Calculations on RuLiF$_6$ [P312, No. 149] (+3% biaxial strain in the (11-20) plane) with LMBJ yield a theoretical band gap of 3.94 eV.
With HSE06, we obtain for Rb3Sr2NpTe6 [C2/m] a theoretical band gap of 0.57 eV.
Calculations on Mg2Ag8Ga [C2/m] with r²SCAN yield a theoretical band gap of 0.00 eV.
Calculations on Y$_6$GeBi$_2$Te$_3$ [C2/m, No. 12] with r2SCAN+rVV10 yield a theoretical band gap of 0.00 eV.
Calculations on GaAgU [P6$_3$/mmc, No. 194] with HSE06 yield a theoretical band gap of 0.00 eV.
With r2SCAN+U, we obtain for V$_2$FeO$_6$ [C2/m, No. 12] a theoretical band gap of 1.41 eV.
Calculations on hexagonal FeMnGe with MGGAC yield a theoretical band gap of 0.00 eV.
Calculations on Zn$_{24}$Hg$_7$MgS$_{32}$ [Cm, No. 8] with r2SCANh yield a theoretical band gap of 2.52 eV.
Calculations on Sr$_2$TeH$_2$ [C2/m, No. 12] with HSE06 yield a theoretical band gap of 2.36 eV.
Calculations on AuCuAgY$_3$Te$_6$ [P1, No. 1] with HSE06 yield a theoretical band gap of 0.97 eV.
Calculations on Ca$_6$P$_2$NS [P2$_1$/c, No. 14] with HSE06 yield a theoretical band gap of 0.00 eV.
With LDA, we obtain for SrCa3Cu4 [P3m1] a theoretical band gap of 0.00 eV.
Calculations on GaAl$_2$Ag$_3$Sc$_3$Li$_3$ [Imm2, No. 44] with SCAN (remark: doubtful: the gap is so narrow that the bands may be crossed or inverted) yield a theoretical band gap of 0.04 eV.
With HSE06, we obtain for Zn$_2$BeSe$_2$Te [P3m1, No. 156] a theoretical band gap of 2.37 eV.
With SCAN, we obtain for GaRuSc$_2$ [P4/mmm, No. 123] (at 1.5 GPa) a theoretical band gap of 0.00 eV.
Calculations on Pt$_5$Pd$_2$Rh$_5$ [C2/m, No. 12] with r²SCAN yield a theoretical band gap of 0.00 eV.